Simulation summary

* Ga3O2 (P-3m1): DFT (r2SCAN) volume of the unit cell 65.90 Å³, number of formula units Z 1, volume per atom 13.18 Å³
* MgLaNiAl (Cmc2_1, No. 36): DFT (PBEsol) volume of the unit cell 316.7 Å³, number of formula units Z 4, volume per atom 19.79 Å³
* SrPbP (P4/nmm): DFT (PBEsol) volume of the unit cell (Z = 2) 174.5 Å³
* Sc2Co2Cu (P4/mbm, No. 127): DFT (r2SCAN) volume of the unit cell 154.5 Å³, number of atoms in the cell 10